With r²SCAN+rVV10, we obtain for orthorhombic bismuth disulfide in Cmc2_1, #36 a cell volume V of 575.0 Å³ and a number of formula units Z of 8.
Calculations on orthorhombic IrFe5 in Amm2, #38 with GGA-PBEsol (remark: doubtful) yield a cell volume V (Z = 2) of 129.3 Å³ and a volume per atom of 10.77 Å³.
With PBE+D3(BJ), we obtain for tetragonal TaScYKO6 in P4mm, #99 a cell volume V of 130.5 Å³ and a number of atoms in the cell of 10.
Calculations on rhombohedral NiZnLa2O6 in R-3, #148 with r²SCAN+U yield a cell volume V (hexagonal axes) of 345.3 Å³ and a number of formula units Z of 3.
Calculations on hexagonal PtSrSb in P-6m2, #187 with r²SCAN+rVV10 yield a cell volume V of 79.62 Å³, a number of atoms in the cell of 3 and a volume per atom of 26.54 Å³.
With r²SCAN, we obtain for RaAsH in R3m a cell volume V (hexagonal axes) of 259.6 Å³ and a number of atoms in the cell of 9.
With BEEF-vdW, we obtain for rhombohedral Cd2Li2PSb in R3m, #160 a cell volume V (hexagonal axes) of 408.6 Å³, a number of atoms in the cell of 18 and a volume per atom of 22.70 Å³.
Calculations on RuAgPtNiAl4 in Pmmm with GGA-PBEsol yield a cell volume V (Z = 1) of 109.1 Å³ and a volume per atom of 13.64 Å³.
Calculations on monoclinic AlAgY in C2/m, #12 with PET-OMAD-S (machine-learned potential) yield a cell volume V of 250.1 Å³, a number of formula units Z of 4 and a volume per atom of 20.84 Å³.
Calculations on rhombohedral GeSi7 in R3m, #160 with r²SCAN yield a cell volume V (hexagonal axes, 24 atoms) of 490.7 Å³.
Calculations on tetragonal WHfO4 in P-42_1m, #113 with GGA-PBEsol yield a cell volume V of 142.1 Å³ and a number of atoms in the cell of 12.
Calculations on orthorhombic lanthanum lutetium oxide in Pnma, #62 with HSE yield a cell volume V of 293.4 Å³ and a number of formula units Z of 4.
Calculations on Y3P2 in R-3m with HSE yield a cell volume V (hexagonal axes, 15 atoms) of 392.5 Å³ and a volume per atom of 26.16 Å³.
Calculations on YbCd6 in I23 with HSEsol yield a cell volume V (Z = 24) of 3738 Å³ and a volume per atom of 22.25 Å³.
Calculations on trigonal Ir3Si2 in P-3m1, #164 with GGA-PBEsol yield a cell volume V (Z = 1) of 70.05 Å³.
Calculations on MgHgCu3S5 in R3m with PET-OMat-S (machine-learned potential) yield a cell volume V (hexagonal axes) of 606.7 Å³ and a number of formula units Z of 3.
Calculations on Mn3VF8 in Cmmm with r²SCAN+U yield a cell volume V of 313.0 Å³ and a number of atoms in the cell of 24.
Calculations on Na2Mg2AsSb in P4mm with PET-OMat-S (machine-learned potential) yield a cell volume V of 154.0 Å³ and a number of formula units Z of 1.
With PBE+D3(BJ), we obtain for trigonal ZnCdS2 in P3m1, #156 a cell volume V of 88.92 Å³, a number of formula units Z of 1 and a volume per atom of 22.23 Å³.
With r²SCAN, we obtain for cubic RuTi4Ge in F-43m, #216 a cell volume V (96 atoms) of 1599 Å³.
Calculations on monoclinic AlBN2 in Cm, #8 with rVV10 yield a cell volume V of 273.3 Å³, a number of formula units Z of 8 and a volume per atom of 8.539 Å³.
Calculations on hexagonal BiZnCu6 in P-6m2, #187 with GGA-PBEsol yield a cell volume V of 108.9 Å³, a number of atoms in the cell of 8 and a volume per atom of 13.62 Å³.
With r²SCAN, we obtain for orthorhombic RuTi3 in Immm, #71 a cell volume V of 125.4 Å³ and a number of formula units Z of 2.
With r²SCAN+SOC, we obtain for WCuAl4 in P4/mmm a cell volume V of 102.3 Å³ and a number of formula units Z of 1.